DFT results

Ag₃GaSr₃ (C2/m) | r2SCAN | Ag 4d orbital occupancy per atom: 9.9 | EF-referenced center of mass of the occupied Ag 4d partial DOS: -5.03 eV | Ga 4s orbital occupancy per atom: 1.6 | EF-referenced center of mass of the occupied Ga 4s partial DOS: -6.03 eV | Ga 4p orbital occupancy per atom: 2.9 | EF-referenced center of mass of the occupied Ga 4p partial DOS: -1.86 eV
Ga₃O₁₄Pb₃SbSi₂ (P321) | r2SCAN | Ga 4p orbital occupancy per atom: 0.8 | centroid of the occupied Ga 4p PDOS (E_VBM = 0): -4.18 eV | Sb 5s orbital occupancy per atom: 0.7 | centroid of the occupied Sb 5s PDOS (E_VBM = 0): -8.23 eV | Sb 5p orbital occupancy per atom: 1.0 | centroid of the occupied Sb 5p PDOS (E_VBM = 0): -4.78 eV
C₁₀H₈N₂OS₂ (P-1) | r²SCAN+rVV10 | C 2p orbital occupancy per atom: 2.8 | centroid of the occupied C 2p PDOS (E_VBM = 0): -4.75 eV | H 1s orbital occupancy per atom: 0.7 | centroid of the occupied H 1s PDOS (E_VBM = 0): -5.48 eV | O 2p orbital occupancy per atom: 4.6 | centroid of the occupied O 2p PDOS (E_VBM = 0): -3.10 eV
YZrZn (Cmcm) | r2SCAN | Y 4d orbital occupancy per atom: 2.5 | EF-referenced center of mass of the occupied Y 4d partial DOS: -1.70 eV | Zr 4d orbital occupancy per atom: 3.2 | EF-referenced center of mass of the occupied Zr 4d partial DOS: -1.31 eV | Zn 3d orbital occupancy per atom: 9.9 | EF-referenced center of mass of the occupied Zn 3d partial DOS: -7.27 eV
Ba2Sr2Ca3 (R-3m) | r2SCAN | Ba 5p orbital occupancy per atom: 6.0 | EF-referenced center of mass of the occupied Ba 5p partial DOS: -14.53 eV
Sc12RhIn3 (P4/mmm) | r2SCAN | In 5p orbital occupancy per atom: 2.9 | EF-referenced center of mass of the occupied In 5p partial DOS: -1.89 eV
KMo2O2Cl6 (C2/m) | r²SCAN+U+rVV10 | K 3p orbital occupancy per atom: 6.0 | EF-referenced center of mass of the occupied K 3p partial DOS: -12.48 eV | Mo 4d orbital occupancy per atom: 3.9 | EF-referenced center of mass of the occupied Mo 4d partial DOS: -4.19 eV | O 2p orbital occupancy per atom: 4.7 | EF-referenced center of mass of the occupied O 2p partial DOS: -4.57 eV
In₂PdSc₆ (P-62m) | r2SCAN | Sc 3d orbital occupancy per atom: 1.8 | EF-referenced center of mass of the occupied Sc 3d partial DOS: -1.30 eV | Pd 4d orbital occupancy per atom: 9.2 | EF-referenced center of mass of the occupied Pd 4d partial DOS: -3.85 eV | In 5s orbital occupancy per atom: 1.3 | EF-referenced center of mass of the occupied In 5s partial DOS: -5.76 eV
Na4SiSe4 (Pnma) | r²SCAN+rVV10 | Si 3p orbital occupancy per atom: 2.3 | Se 4p orbital occupancy per atom: 4.9 | centroid of the occupied Se 4p PDOS (E_VBM = 0): -1.54 eV
Cu₂GeNiS₄ (C2) | r2SCAN | Ge 4p orbital occupancy per atom: 2.2 | S 3p orbital occupancy per atom: 4.8 | centroid of the occupied S 3p PDOS (E_VBM = 0): -4.31 eV
Cs₅PTe (P4/mmm) | r²SCAN+rVV10 | Te 5p orbital occupancy per atom: 5.3 | centroid of the occupied Te 5p PDOS (E_VBM = 0): -2.31 eV
Ti3NiIr2GaAl2 (Amm2) | r2SCAN | Ti 3d orbital occupancy per atom: 2.8 | EF-referenced center of mass of the occupied Ti 3d partial DOS: -2.34 eV | Ni 3d orbital occupancy per atom: 8.9 | EF-referenced center of mass of the occupied Ni 3d partial DOS: -2.35 eV | Ir 5d orbital occupancy per atom: 8.0 | EF-referenced center of mass of the occupied Ir 5d partial DOS: -3.50 eV
Ca₃Ga₃PtSi₂ (P-62m) | r2SCAN | Pt 5d orbital occupancy per atom: 9.1 | EF-referenced center of mass of the occupied Pt 5d partial DOS: -3.23 eV | Ga 4s orbital occupancy per atom: 1.2 | EF-referenced center of mass of the occupied Ga 4s partial DOS: -6.42 eV | Ga 4p orbital occupancy per atom: 2.4 | EF-referenced center of mass of the occupied Ga 4p partial DOS: -3.11 eV
Ba₂SbSn₈ (P-1) | r2SCAN | Ba 5p orbital occupancy per atom: 6.0 | EF-referenced center of mass of the occupied Ba 5p partial DOS: -13.92 eV | Sn 5s orbital occupancy per atom: 1.6 | EF-referenced center of mass of the occupied Sn 5s partial DOS: -6.92 eV | Sn 5p orbital occupancy per atom: 2.7 | EF-referenced center of mass of the occupied Sn 5p partial DOS: -2.72 eV
CaCuF₆Rh (P4₂nm) | r2SCAN | Cu 3d orbital occupancy per atom: 9.7 | centroid of the occupied Cu 3d PDOS (E_VBM = 0): -0.55 eV | Rh 4d orbital occupancy per atom: 7.2 | centroid of the occupied Rh 4d PDOS (E_VBM = 0): -2.92 eV | F 2p orbital occupancy per atom: 5.7 | centroid of the occupied F 2p PDOS (E_VBM = 0): -6.08 eV
C₁₇H₁₂Cl₂N₂O₂Pb (P-1) | r²SCAN+rVV10 | Cl 3p orbital occupancy per atom: 5.3 | centroid of the occupied Cl 3p PDOS (E_VBM = 0): -2.07 eV
NaTlIn2I8 (I-4m2) | r²SCAN+rVV10 | I 5p orbital occupancy per atom: 5.3 | centroid of the occupied I 5p PDOS (E_VBM = 0): -1.13 eV
CdMnSe₂ (P3m1) | r²SCAN+rVV10 | Cd 4d orbital occupancy per atom: 10 | centroid of the occupied Cd 4d PDOS (E_VBM = 0): -7.95 eV | Mn 3d orbital occupancy per atom: 5.3 | centroid of the occupied Mn 3d PDOS (E_VBM = 0): -2.51 eV | Se 4p orbital occupancy per atom: 5.1 | centroid of the occupied Se 4p PDOS (E_VBM = 0): -2.30 eV
CdNi(TeO3)2 (P1) | r²SCAN+U | Cd 4d orbital occupancy per atom: 9.9 | centroid of the occupied Cd 4d PDOS (E_VBM = 0): -7.41 eV | Ni 3d orbital occupancy per atom: 8.2 | centroid of the occupied Ni 3d PDOS (E_VBM = 0): -3.13 eV | Te 5s orbital occupancy per atom: 1.4 | centroid of the occupied Te 5s PDOS (E_VBM = 0): -8.55 eV
BaBi5 (Immm) | r²SCAN+rVV10 | Ba 5p orbital occupancy per atom: 6.0 | EF-referenced center of mass of the occupied Ba 5p partial DOS: -14.17 eV | Bi 6s orbital occupancy per atom: 1.9 | EF-referenced center of mass of the occupied Bi 6s partial DOS: -10.91 eV | Bi 6p orbital occupancy per atom: 3.3 | EF-referenced center of mass of the occupied Bi 6p partial DOS: -2.66 eV
GeNi₄Sb (Cmcm) | r2SCAN | Ni 3d orbital occupancy per atom: 8.9 | EF-referenced center of mass of the occupied Ni 3d partial DOS: -2.10 eV | Ge 4s orbital occupancy per atom: 1.6 | EF-referenced center of mass of the occupied Ge 4s partial DOS: -9.14 eV | Ge 4p orbital occupancy per atom: 2.9 | EF-referenced center of mass of the occupied Ge 4p partial DOS: -3.96 eV
AuBa₈Sb₅ (I-4) | r²SCAN+rVV10 | Sb 5p orbital occupancy per atom: 4.9 | centroid of the occupied Sb 5p PDOS (E_VBM = 0): -0.85 eV
AlGa₅Sc₆ (Immm) | r2SCAN | Al 3p orbital occupancy per atom: 2.3 | EF-referenced center of mass of the occupied Al 3p partial DOS: -2.86 eV
AsBaSr (F-43m) | r²SCAN+rVV10 | Ba 5p orbital occupancy per atom: 6.0 | EF-referenced center of mass of the occupied Ba 5p partial DOS: -14.47 eV | As 4s orbital occupancy per atom: 1.8 | EF-referenced center of mass of the occupied As 4s partial DOS: -10.51 eV | As 4p orbital occupancy per atom: 4.9 | EF-referenced center of mass of the occupied As 4p partial DOS: -2.62 eV
GeHfZr (P-62m) | r2SCAN | Ge 4p orbital occupancy per atom: 3.1 | EF-referenced center of mass of the occupied Ge 4p partial DOS: -2.85 eV
ZnMn3Cr8S16 (R3m) | r2SCAN | S 3p orbital occupancy per atom: 4.8 | centroid of the occupied S 3p PDOS (E_VBM = 0): -3.05 eV
Cl₈ScSn₂Tl (P-1) | r²SCAN+rVV10 | Sn 5p orbital occupancy per atom: 1.3 | Cl 3p orbital occupancy per atom: 5.4 | centroid of the occupied Cl 3p PDOS (E_VBM = 0): -2.29 eV
Cu₆Mg₅Zn (Immm) | r2SCAN | Cu 3d orbital occupancy per atom: 9.9 | EF-referenced center of mass of the occupied Cu 3d partial DOS: -3.24 eV | Zn 3d orbital occupancy per atom: 10 | EF-referenced center of mass of the occupied Zn 3d partial DOS: -7.52 eV
La4Rh4Ge3 (C2/c) | r2SCAN | Ge 4s orbital occupancy per atom: 1.3 | EF-referenced center of mass of the occupied Ge 4s partial DOS: -8.90 eV | Ge 4p orbital occupancy per atom: 2.8 | EF-referenced center of mass of the occupied Ge 4p partial DOS: -2.80 eV
In₃S₈Sc₃Ti (R-3m) | r2SCAN | Sc 3d orbital occupancy per atom: 1.6 | In 5s orbital occupancy per atom: 1.7 | EF-referenced center of mass of the occupied In 5s partial DOS: -3.67 eV | In 5p orbital occupancy per atom: 1.0 | Ti 3d orbital occupancy per atom: 2.5 | EF-referenced center of mass of the occupied Ti 3d partial DOS: -3.67 eV
CoGeTcTi (F-43m) | r2SCAN | Ge 4s orbital occupancy per atom: 1.3 | centroid of the occupied Ge 4s PDOS (E_VBM = 0): -10.36 eV | Ge 4p orbital occupancy per atom: 3.0 | centroid of the occupied Ge 4p PDOS (E_VBM = 0): -4.78 eV
Pd₉SbSn₂ (P4/mmm) | r2SCAN | Pd 4d orbital occupancy per atom: 9.4 | EF-referenced center of mass of the occupied Pd 4d partial DOS: -3.14 eV | Sn 5s orbital occupancy per atom: 1.4 | EF-referenced center of mass of the occupied Sn 5s partial DOS: -7.95 eV | Sn 5p orbital occupancy per atom: 2.4 | EF-referenced center of mass of the occupied Sn 5p partial DOS: -4.58 eV